Calculated properties

the MgMoO₄(110) (C2/m)/AlAs(110) (F4̄3m) interface was studied in r²SCAN+rVV10, where its work of separation W_sep equals 0.604 J m⁻², its shortest nearest-neighbor distance across the interface equals 1.80 Å and its interfacial dipole energy equals -1.76 eV.
Within r²SCAN+rVV10, the MgO₂H₂(0001) (P3̄m1)/B₆O(0001) (R3̄m) interface is found to have a work of separation W_sep of 0.278 J m⁻², a shortest nearest-neighbor distance across the interface of 2.32 Å and an interfacial dipole energy of -0.777 eV.
P21/c NdSe2(100) on F-43m InP(100) was studied in r²SCAN+rVV10, where its work of separation W_sep equals 0.967 J m⁻², its shortest nearest-neighbor distance across the interface equals 2.86 Å and its interfacial dipole energy equals 0.266 eV.
the YGe(010) (Cmcm)/Ti₆Ge₅(011) (Ibam) interface was studied in r²SCAN+rVV10, where its work of separation W_sep equals 2.41 J m⁻², its shortest nearest-neighbor distance across the interface equals 2.50 Å and its Φ(YGe) − Φ(Ti₆Ge₅) equals 0.57 eV.
the PdSe₂(001) (Pbca)/PbS(100) (Fm3̄m) interface was studied in r²SCAN+rVV10, where its work of separation W_sep equals 0.410 J m⁻², its shortest nearest-neighbor distance across the interface equals 3.23 Å and its interfacial dipole energy equals 0.211 eV.
Within r²SCAN+rVV10, a film of RuAl(110) on NbO(110) (remark: this method failed its lab check) is found to have a work of separation W_sep of 3.55 J m⁻², a work of adhesion (capped at twice the metal surface energy) of 3.55 J m⁻² and a wetting angle θ of 72 deg.
Within r²SCAN+rVV10, the TaN(101̄0) (P6̄m2)/ZnGeAs₂(100) (I4̄2d) interface (remark: this method failed a lab check: work of separation) is found to have a work of separation W_sep of 0.68 J m⁻².
Within r²SCAN+rVV10, I41/amd YSi2(001) on Fm-3m HoS(100) is found to have a work of separation W_sep of 1.66 J m⁻², a shortest nearest-neighbor distance across the interface of 2.91 Å and a Φ(YSi₂) − Φ(HoS) of 2.08 eV.